Computed values

Ba<sub>4</sub>VN<sub>4</sub> in P-1, hole carriers / HSE06 + SOC / thermopower S with 1e+18 carriers/cm³ at room temperature: 560 uV/K / thermopower S with 1e+19 carriers/cm³ at room temperature: 368 uV/K / thermopower S with 1e+20 carriers/cm³ at room temperature: 181 uV/K / thermopower S with 1e+21 carriers/cm³ at room temperature: 34 uV/K
Ca4V2O9 in P-3c1, electrons / HSE06 + SOC (remark: The electrons are so heavy that they may hop rather than move in bands, which the calculation assumes) / thermopower S with 1e+18 carriers/cm³ at room temperature: -790 uV/K / thermopower S with 1e+19 carriers/cm³ at room temperature: -592 uV/K / thermopower S with 1e+20 carriers/cm³ at room temperature: -393 uV/K / thermopower S with 1e+21 carriers/cm³ at room temperature: -191 uV/K
elpasolite Cs2KScCl6 in Fm-3m, electrons / r2SCAN + SOC / thermopower S with 1e+18 carriers/cm³ at room temperature: -751 uV/K / thermopower S with 1e+19 carriers/cm³ at room temperature: -552 uV/K / thermopower S with 1e+20 carriers/cm³ at room temperature: -354 uV/K / thermopower S with 1e+21 carriers/cm³ at room temperature: -154 uV/K
Ca5Sb3F in I4/mcm, electrons / r2SCAN + SOC (remark: The undoped crystal's own electrons and holes change the coefficient by 10 μV/K or more up to 10¹⁸ per cm³ at 600 K and up to 10¹⁹ at 900 K, and the second set's often at heavier doping and lower temperature too. Those values hang on the gap, and on giving electrons and holes the same relaxation time. r2SCAN usually makes a gap too narrow. HSE06 gives these bands a gap of 0.81 eV) / thermopower S with 1e+18 carriers/cm³ at room temperature: -525 uV/K / thermopower S with 1e+19 carriers/cm³ at room temperature: -328 uV/K / thermopower S with 1e+20 carriers/cm³ at room temperature: -150 uV/K / thermopower S with 1e+21 carriers/cm³ at room temperature: -43 uV/K
SrCu<sub>2</sub>GeS<sub>4</sub> in P3<sub>2</sub>21, hole carriers / HSE06 + SOC / thermopower S with 1e+18 carriers/cm³ at room temperature: 513 uV/K / thermopower S with 1e+19 carriers/cm³ at room temperature: 318 uV/K / thermopower S with 1e+20 carriers/cm³ at room temperature: 140 uV/K / thermopower S with 1e+21 carriers/cm³ at room temperature: 36 uV/K
TlC<sub>6</sub>OF<sub>5</sub> in P-1, hole carriers / HSE06 + SOC (remark: The holes are so heavy that they may hop rather than move in bands, which the calculation assumes) / thermopower S with 1e+18 carriers/cm³ at room temperature: 655 uV/K / thermopower S with 1e+19 carriers/cm³ at room temperature: 457 uV/K / thermopower S with 1e+20 carriers/cm³ at room temperature: 262 uV/K / thermopower S with 1e+21 carriers/cm³ at room temperature: 88 uV/K
K<sub>3</sub>ZnH<sub>5</sub> in I4/mcm, hole carriers / HSE06 + SOC / thermopower S with 1e+18 carriers/cm³ at room temperature: 611 uV/K / thermopower S with 1e+19 carriers/cm³ at room temperature: 414 uV/K / thermopower S with 1e+20 carriers/cm³ at room temperature: 229 uV/K / thermopower S with 1e+21 carriers/cm³ at room temperature: 102 uV/K
half-Heusler TiNiSn in F-43m, hole carriers / r2SCAN + SOC (remark: The undoped crystal's own electrons and holes change the coefficient by 10 μV/K or more up to 10¹⁹ per cm³ at 600 K and up to 10²⁰ at 900 K, and the second set's often at heavier doping and lower temperature too. Those values, of which some even have their sign reversed, hang on the gap, and on giving electrons and holes the same relaxation time. HSE06 gives these bands a gap of 0.60 eV) / thermopower S with 1e+18 carriers/cm³ at room temperature: 674 uV/K / thermopower S with 1e+19 carriers/cm³ at room temperature: 475 uV/K / thermopower S with 1e+20 carriers/cm³ at room temperature: 279 uV/K / thermopower S with 1e+21 carriers/cm³ at room temperature: 101 uV/K
MgSc<sub>2</sub>HfN<sub>4</sub> in P2/m, hole carriers / r2SCAN + SOC (remark: The undoped crystal's own electrons and holes change the coefficient by 10 μV/K or more up to 10¹⁸ per cm³ at 300 K, up to 10²⁰ at 600 K and up to 10²⁰ at 900 K, and the second set's often at heavier doping and lower temperature too. Those values, of which some even have their sign reversed, hang on the gap, and on giving electrons and holes the same relaxation time. r2SCAN usually makes a gap too narrow. HSE06 gives these bands a gap of 0.72 eV) / thermopower S with 1e+18 carriers/cm³ at room temperature: 125 uV/K / thermopower S with 1e+19 carriers/cm³ at room temperature: 284 uV/K / thermopower S with 1e+20 carriers/cm³ at room temperature: 141 uV/K / thermopower S with 1e+21 carriers/cm³ at room temperature: 47 uV/K
Ba<sub>2</sub>SrWO<sub>6</sub> in C2/m, hole carriers / HSE06 + SOC / thermopower S with 1e+18 carriers/cm³ at room temperature: 679 uV/K / thermopower S with 1e+19 carriers/cm³ at room temperature: 482 uV/K / thermopower S with 1e+20 carriers/cm³ at room temperature: 292 uV/K / thermopower S with 1e+21 carriers/cm³ at room temperature: 142 uV/K
rock-salt AgF in Fm-3m, electrons / r2SCAN + SOC (remark: The undoped crystal's own electrons and holes change the coefficient by 10 μV/K or more up to 10²⁰ per cm³ at 300 K, up to 10²⁰ at 600 K and up to 10²⁰ at 900 K, and the second set's often at heavier doping and lower temperature too. Those values, of which some even have their sign reversed, hang on the overlap, and on giving electrons and holes the same relaxation time. r2SCAN can close a real gap. HSE06 gives these bands a gap of 1.31 eV) / thermopower S with 1e+18 carriers/cm³ at room temperature: 37 uV/K / thermopower S with 1e+19 carriers/cm³ at room temperature: 29 uV/K / thermopower S with 1e+20 carriers/cm³ at room temperature: -33 uV/K
SrIn2O4 in Pnma, holes / r2SCAN + SOC / thermopower S with 1e+18 carriers/cm³ at room temperature: 797 uV/K / thermopower S with 1e+19 carriers/cm³ at room temperature: 599 uV/K / thermopower S with 1e+20 carriers/cm³ at room temperature: 401 uV/K / thermopower S with 1e+21 carriers/cm³ at room temperature: 203 uV/K